First-principles data

| Compound | Symmetry | Method | Result |
|---|---|---|---|
| SrZnAl | C2/m | r2SCAN meta-GGA | Sr-site Vzz 3.16 ×10²¹ V/m²; electric field gradient asymmetry η at the strontium nucleus 0.04; magnitude of the Sr quadrupole coupling constant 23.3 MHz; maximum strontium nuclear quadrupole resonance (NQR) frequency 3.88 MHz; Zn-site Vzz -2.62 ×10²¹ V/m²; electric field gradient asymmetry η at the zinc nucleus 0.77 |
| SrCdTi2O6 | C2/c | r2SCAN meta-GGA | Sr-site Vzz 8.78 ×10²¹ V/m²; electric field gradient asymmetry η at the strontium nucleus 0.12; magnitude of the Sr quadrupole coupling constant 64.8 MHz; maximum strontium nuclear quadrupole resonance (NQR) frequency 10.8 MHz; Cd-site Vzz -13.4 ×10²¹ V/m²; electric field gradient asymmetry η at the cadmium nucleus 0.43 |
| Mg3RhIn3 | P6_3/mmc | r2SCAN meta-GGA | Mg-site Vzz 1.97 ×10²¹ V/m²; electric field gradient asymmetry η at the magnesium nucleus 0.11; magnitude of the Mg quadrupole coupling constant 9.49 MHz; maximum magnesium nuclear quadrupole resonance (NQR) frequency 2.84 MHz; Rh-site Vzz -1.07 ×10²¹ V/m²; electric field gradient asymmetry η at the rhodium nucleus 0.00 |
| CsFeInH6 | P312 | r2SCAN meta-GGA | Cs-site Vzz -17.4 ×10²¹ V/m²; electric field gradient asymmetry η at the cesium nucleus 0.00; magnitude of the Cs quadrupole coupling constant 1.44 MHz; maximum cesium nuclear quadrupole resonance (NQR) frequency 0.309 MHz; Fe-site Vzz 0.48 ×10²¹ V/m²; electric field gradient asymmetry η at the iron nucleus 0.00 |
| MnRh4Al3 | I4/mmm | r2SCAN meta-GGA | Mn-site Vzz -0.09 ×10²¹ V/m²; electric field gradient asymmetry η at the manganese nucleus 0.00; magnitude of the Mn quadrupole coupling constant 0.725 MHz; maximum manganese nuclear quadrupole resonance (NQR) frequency 0.218 MHz; Rh-site Vzz -1.19 ×10²¹ V/m²; electric field gradient asymmetry η at the rhodium nucleus 0.61 |
| Sc4NiC2 | Cmcm | r2SCAN meta-GGA | Ni-site Vzz -3.94 ×10²¹ V/m²; electric field gradient asymmetry η at the nickel nucleus 0.90; magnitude of the Ni quadrupole coupling constant 15.4 MHz; maximum nickel nuclear quadrupole resonance (NQR) frequency 8.69 MHz; C-site Vzz 0.72 ×10²¹ V/m²; electric field gradient asymmetry η at the carbon nucleus 0.57 |
| La6IrGe2 | P-62m | r2SCAN meta-GGA | Ge-site Vzz -0.26 ×10²¹ V/m²; electric field gradient asymmetry η at the germanium nucleus 0.00; magnitude of the Ge quadrupole coupling constant 1.23 MHz; maximum germanium nuclear quadrupole resonance (NQR) frequency 0.205 MHz |
| RhIrZn4Si2 | P-6m2 | r2SCAN meta-GGA | Rh-site Vzz -2.16 ×10²¹ V/m²; electric field gradient asymmetry η at the rhodium nucleus 0.00 |
| YHfCu2 | P4/mmm | r2SCAN meta-GGA | Cu-site Vzz -1.83 ×10²¹ V/m²; electric field gradient asymmetry η at the copper nucleus 0.00; magnitude of the Cu quadrupole coupling constant 9.72 MHz; maximum copper nuclear quadrupole resonance (NQR) frequency 4.86 MHz |
| LaRhAg2 | I4/mmm | r2SCAN meta-GGA | La-site Vzz -8.25 ×10²¹ V/m²; electric field gradient asymmetry η at the lanthanum nucleus 0.00; magnitude of the La quadrupole coupling constant 41.1 MHz; maximum lanthanum nuclear quadrupole resonance (NQR) frequency 8.80 MHz; Rh-site Vzz -15.7 ×10²¹ V/m²; electric field gradient asymmetry η at the rhodium nucleus 0.00 |
| InNb(PO4)2(SO4) | Cc | r2SCAN meta-GGA | In-site Vzz 11.3 ×10²¹ V/m²; electric field gradient asymmetry η at the indium nucleus 0.16; magnitude of the In quadrupole coupling constant 210 MHz; maximum indium nuclear quadrupole resonance (NQR) frequency 35.0 MHz; Nb-site Vzz -8.00 ×10²¹ V/m²; electric field gradient asymmetry η at the niobium nucleus 0.49 |
| K3AgPu2O9 | P-3m1 | r²SCAN+U | Ag-site Vzz -0.193 ×10²¹ V/m²; electric field gradient asymmetry η at the silver nucleus 0.00 |
| Ba3SnCl8 | I4/mmm | r²SCAN+rVV10 | Sn-site Vzz 0.021 ×10²¹ V/m²; electric field gradient asymmetry η at the tin nucleus 0.00; Cl-site Vzz 3.36 ×10²¹ V/m²; electric field gradient asymmetry η at the chlorine nucleus 0.06; magnitude of the Cl quadrupole coupling constant 6.64 MHz; maximum chlorine nuclear quadrupole resonance (NQR) frequency 3.32 MHz |
| Sr3RhSb2 | Pnma | r²SCAN+rVV10 | Rh-site Vzz 8.37 ×10²¹ V/m²; electric field gradient asymmetry η at the rhodium nucleus 0.39 |
| BaRuIrSi2 | I-4m2 | r2SCAN meta-GGA | Si-site Vzz 2.86 ×10²¹ V/m²; electric field gradient asymmetry η at the silicon nucleus 0.21 |
| Cs2KTaPo4 | I-42m | r²SCAN+rVV10 | Cs-site Vzz -8.79 ×10²¹ V/m²; electric field gradient asymmetry η at the cesium nucleus 0.55; magnitude of the Cs quadrupole coupling constant 0.729 MHz; maximum cesium nuclear quadrupole resonance (NQR) frequency 0.151 MHz; K-site Vzz -2.08 ×10²¹ V/m²; electric field gradient asymmetry η at the potassium nucleus 0.00 |